First-principles data

compound & symmetry & system & theory & average binding energy Eb of H in the voids of the host lattice [eV per atom] & volumetric swelling on hydrogen uptake [%] \\
\hline
PaPtP & P-6m2, hexagonal & element: H & r2SCAN & -0.12 & 4.7 \\